Computed values

We ran DFT-HSE06 on holes trapped by the film itself in Hf16.67Si16.67O66.67 glass (site-averaged) (remark: this method missed its lab check; a learned potential made the glass) and found that its vertical defect level above Ev, charge state +2 to +1 is 5.25 eV, its +2 → +1 charge transition level below the conduction band bottom, atoms fixed in the relaxed structure of charge state +2 is 0.69 eV, its vertical defect level above Ev, charge state +1 to 0 is 2.66 eV and its +1 → 0 charge transition level below the conduction band bottom, atoms fixed in the relaxed structure of charge state +1 is 3.28 eV.

We ran r2SCAN+rVV10 on amorphous Zn34Al26Sn23In17 oxide (remark: a learned potential made the glass) and found that its gravimetric density is 5.500 g/cm3, its Young's modulus (Y) is 114.663 GPa, its cation coordination number (mean) is 4.931, its average bond distance is 1.998 angstrom and its formation energy is -2.083 eV per atom.

When Cu2GeTe3 (space group Cc) is calculated with r2SCAN+rVV10, the occupied Te 5s band center relative to the Fermi level is -12.04 eV, the Te 5p orbital occupancy per atom is 4.4 and the occupied Te 5p band center relative to the Fermi level is -3.66 eV.

When p-type conduction in ordered AlSb0.125As0.875 (space group F-43m) is calculated with r2SCAN+SOC, the thermopower at room temperature for a doping level of 1e+18 cm⁻³ is 470 μV K⁻¹, the thermopower at room temperature for a doping level of 1e+19 cm⁻³ is 276 μV K⁻¹, the thermopower at room temperature for a doping level of 1e+20 cm⁻³ is 115 μV K⁻¹ and the thermopower at room temperature for a doping level of 1e+21 cm⁻³ is 42 μV K⁻¹.